Simulation summary

formula & symmetry & functional & result \\
\hline
TiPt$_2$S$_2$Se$_4$ & P3m1, No. 156 & LDA & volume of the conventional unit cell (9 atoms) 172.3 Å³; volume per atom 19.14 Å³ \\
Cu$_3$Ge$_4$As$_7$ & C2, No. 5 & r2SCAN & volume of the conventional unit cell 602.8 Å³; number of atoms in the cell 28 \\